When Sc₁₂CuIn₃ (P4/mmm) is calculated with DFT (r2SCAN), the conventional cell volume is 359.2 Å³ and the number of formula units Z is 1. When K₂Mn₂OSe₂ (I4/mmm) is calculated with r2SCAN+rVV10, the unit cell volume is 295.4 Å³ and the number of formula units Z is 2. When AgAlS2 (P3m1) is calculated with DFT-PBEsol, the unit cell volume (Z = 1) is 71.50 Å³. We ran r2SCAN+D3(BJ) on InGaB₂N₄ (I4̄2m) and found that its unit-cell volume (16 atoms) is 145.9 Å³. We ran DFT (r2SCAN) on Hf₄AuN₂S (P6̄m2) and found that its volume of the conventional unit cell is 120.5 Å³ and its number of atoms in the cell is 8. When terbium orthothiophosphate (I4₁/acd) is calculated with DFT (r2SCAN), the volume of the unit cell is 2209 Å³ and the number of atoms in the cell is 96. We ran PET-OMat-S (machine-learned potential) on GaAlBP₃ (P3m1) and found that its cell volume is 106.4 Å³, its number of atoms in the cell is 6 and its volume per atom is 17.73 Å³. When Mg₆Bi₂N (Fm3̄m) is calculated with DFT-PBEsol, the unit cell volume is 730.3 Å³, the number of formula units Z is 4 and the volume per atom is 20.29 Å³. When GeSe2 (P-3m1) is calculated with PBE+D3(BJ), the unit-cell volume is 66.66 Å³ and the number of atoms in the cell is 3. We ran optPBE-vdW on Ti6NiAl (Pm-3) and found that its unit cell volume (8 atoms) is 127.1 Å³. We ran DFT-PBEsol on Ca₆CP₂Te (P4/mmm) and found that its unit cell volume (10 atoms) is 289.9 Å³. We ran r2SCAN+rVV10 on thallium(I) tellurite (P2₁/c) and found that its unit-cell volume (Z = 4) is 468.7 Å³ and its volume per atom is 19.53 Å³.